First-principles data

isokite (CaMgPO4F), +1.12% shear strain between [100] and [010] / HSE06 / calculated smallest direct gap: 7.697 eV
Zn5Ga2Al4 (C2/m, no. 12) / r2SCAN / electrons per atom (filled shells, Zn 3d): 10 / band centre from the Fermi level (filled shells, Zn 3d): -7.78 eV / electrons per atom (filled shells, Ga 4s): 1.3 / band centre from the Fermi level (filled shells, Ga 4s): -5.67 eV / electrons per atom (filled shells, Ga 4p): 2.3 / band centre from the Fermi level (filled shells, Ga 4p): -3.81 eV
Li2ZrS3 (C2/m, no. 12) / HSE06 / calculated band gap: 2.32 eV
hexagonal La(0001)/cubic NaF(100) stack / r²SCAN+rVV10 with HSE06 band edges (remark: this method failed a lab check: a barrier's change between two metals on one substrate) / electron barrier: 1.83 eV / hole barrier: 7.00 eV
HP-bismuth oxide (P31c, no. 159), -0.8% biaxial strain in the (0001) plane / r2SCAN / energy relative to the unstrained cell: 0.770 meV/atom / mean in-plane stress, positive in tension: -0.982 GPa
Y2Ni3PdGe4 (P-4m2, no. 115) / r2SCAN / interband ε2 (0.5 eV): 43 / interband ε2 (0.75 eV): 33 / interband ε2 (1 eV): 26 / interband ε2 (1.25 eV): 23 / interband ε2 (1.5 eV): 19 / interband ε2 (2 eV): 12
matlockite-type SrClF (P4/nmm) / r²SCAN+rVV10 / calculated band gap: 6.43 eV
YAuZn2 (Cmcm, no. 63) / r2SCAN / states at Fermi level with spin-orbit coupling: 0.57 per eV per atom
iron(II) titanate (P1, no. 1) / r²SCAN+U / elastic constant (C24): 8.2 GPa / elastic constant (C25): 4.8 GPa / elastic constant (C26): 3.1 GPa / elastic constant (C34): 4.6 GPa / elastic constant (C35): -3.6 GPa / elastic constant (C36): 2.0 GPa
Li3Sc3MgCu4Ga4 (R3m, no. 160) / PBEsol / density: 5.25 g/cm³ / energy above competing phases: 43 meV/atom / states at Fermi level: 0.33 per eV per atom
Fe(CF3SO3)2·6H2O (P-1, no. 2) / r²SCAN+U+rVV10 / nearest neighbours (H–O): 0.97 Å / nearest neighbours (C–F): 1.33 Å / nearest neighbours (S–O): 1.45 Å / nearest neighbours (Fe–O): 2.10 Å
BaLa2RuO6 (R-3, no. 148) / HSE06 (remark: doubtful) / calculated widest gap near the Fermi level: 2.131 eV
C8H12S2 (Cmce, no. 64) / r²SCAN+rVV10 / nearest neighbours (C–H): 1.09 Å / nearest neighbours (C–S): 1.82 Å
Ge2MoO6 (C2/c) / r²SCAN+U / energy above hull: 109 meV/atom / density: 4.70 g/cm³
MnRhTeO6 (P-31c, no. 163), at 600 K / r²SCAN+U (remark: metallic, and in good metals electrons carry most of the heat; the lattice part leaves out scattering by electrons, so may be too high) / lattice thermal conductivity (a): 5.9 W/(m K) / lattice thermal conductivity (b): 5.9 W/(m K) / lattice thermal conductivity (c): 2.7 W/(m K)
Ag2InGaSe4 (I-4, no. 82), at 300 K / r²SCAN+rVV10 / lattice thermal conductivity within one 100 nm grain (a): 0.50 W/(m K) / lattice thermal conductivity within one 100 nm grain (b): 0.50 W/(m K) / lattice thermal conductivity within one 100 nm grain (c): 0.44 W/(m K)
La2Pt3AgAs4 (P-4m2) / r2SCAN / plasma frequency: 3.41 eV / rms Fermi velocity: 5.80 ×10⁵ m/s / resistivity times mean free path: 26.3 ×10⁻¹⁶ Ω m² / lowest plasma frequency: 2.41 eV / highest plasma frequency: 3.81 eV / resistivity times mean free path along best axis: 21.0 ×10⁻¹⁶ Ω m²
CsNa2H2F (Immm, no. 71), neutral Va_H, 30-atom cell / PBEsol / net spin moment of the cell: 1 μB / largest spin moment on one atom: 0.018 μB
(1 0 0) AuSbS2 surface (P-1, no. 2), 10.7 Å film / HSE06 (remark: doubtful: it includes the strain energy of another functional's geometry) / surface energy: 0.09 J/m2
Ag5SeF4 (I4/m, no. 87) / r2SCAN / absorption of a small sphere in water (400 to 700 nm): 9.0 μm²/μm³ / absorption of a small sphere in water (700 to 1350 nm): 12 μm²/μm³
TlSrBr3 (P21/m, no. 11) / r²SCAN+rVV10 / calculated least direct gap with spin-orbit coupling: 3.82 eV
K3Ce2ScS6 (C2/m, no. 12) / r²SCAN+rVV10 shifted to the HSE06 gap / refractive index at long wavelengths: 2.04 / electronic permittivity: 4.16 / refractive index at 589 nm: 2.10 / birefringence at long wavelengths: 0.110 / birefringence at 589 nm: 0.133 / Abbe number: 19
NaRa4Sb3O12 (Im-3m, no. 229) / r2SCAN / nearest neighbours (Sb–O): 1.89 Å / nearest neighbours (Na–O): 2.32 Å / nearest neighbours (Ra–O): 2.98 Å
(0 0 1) SrPb2F6 surface (Immm, no. 71), 18.6 Å film / r²SCAN+rVV10+SOC / surface energy: 0.42 J/m2
EuAl2 (Fd-3m) / r2SCAN / absorption of a small sphere in water (400 to 700 nm): 15 μm²/μm³ / absorption of a small sphere in water (700 to 1350 nm): 5.4 μm²/μm³
KTl3Cl4 (Cmmm) / r²SCAN+rVV10 / mean Bader charge (K): 0.85 e / mean Bader charge (Tl): 0.72 e / mean Bader charge (Cl): -0.76 e
Cs4Pb4I3Cl9 (Pm, no. 6), +3% biaxial strain in the (100) plane / r2SCAN / mean electron mass: 0.87 m_e
Li2Sm2Ge3 (Cmcm, no. 63) / r2SCAN / phonon energy below which half of the resistivity at 77 K lies: 13 meV
La2MnTiS6 (P21/c) / r2SCAN / net moment: 0.00 μB/atom
TaNb3B3C (Cm, no. 8) / SCAN / calculated band gap: 0.00 eV
Hg2B2F7 (P-1, no. 2) / r²SCAN+rVV10 / states at Fermi level with spin-orbit coupling: 0.04 per eV per atom
MgAl2Te3Se (P1, no. 1) / r²SCAN and r²SCAN+rVV10 (remark: signs depend on the cell's orientation) / Pockels coefficient (r11): 0.27 pm/V / Pockels coefficient (r12): -0.17 pm/V / Pockels coefficient (r21): 0.14 pm/V / Pockels coefficient (r62): 0.13 pm/V / Pockels coefficient (r33): 0.11 pm/V / Pockels coefficient (r61): -0.08 pm/V